{"formula": "monoclinic Ba2BiTaO6", "case": "+0.75% axial strain in the [001] direction", "xc": "LDA", "strain energy [meV atom⁻¹]": 0.483, "uniaxial normal stress (compression negative) [GPa]": 1.360}
{"formula": "Sr3Zn3Al", "sg": "C2/m", "case": "(0 1 0) slab, Sr3Zn3Al-terminated, with Sr3Zn3Al beneath", "xc": "r2SCAN", "surface energy [J m⁻²]": 0.68}
{"formula": "NaCdSbS3", "sg": "C2/c", "xc": "r2SCAN", "energy separation between the two highest valence bands [eV]": 0.00}
{"formula": "Ta4FeCo", "sg": "I422", "xc": "r2SCAN", "N(E_F) including spin-orbit coupling [per eV per atom]": 0.69, "binding energy per atom relative to free atoms (SOC included) [eV per atom]": 6.64}
{"formula": "MgZrPt2", "sg": "Fm-3m", "xc": "r2SCAN", "remark": "metallic, and in good metals electrons carry most of the heat", "Pugh ratio (K/G)": 4.05, "longitudinal sound velocity [km/s]": 4.22, "transverse sound velocity [km/s]": 1.82, "average acoustic velocity [km/s]": 2.05, "Θ_D [K]": 236, "minimum lattice contribution to the thermal conductivity [W/(m K)]": 0.65}
{"formula": "MgBeSe2", "sg": "Cm", "xc": "r2SCAN", "electron effective mass along b [m0]": 0.40, "electron effective mass at 4° from the c axis [m0]": 0.44, "conduction-band effective mass 4° off the bc-plane normal [m0]": 0.51}
{"formula": "Al(001) on Ti-ended Ti2AlC(0001) (211 MAX structure)", "xc": "r²SCAN+rVV10", "vertical distance across the interface [Å]": 2.24}
{"formula": "BaSnP2", "sg": "C2/c", "xc": "r²SCAN+rVV10", "hull distance [meV atom⁻¹]": 21, "atomization energy per atom [eV per atom]": 3.95, "crystal density [g cm⁻³]": 4.57, "spin-orbit-corrected formation energy per atom [eV per atom]": -0.750}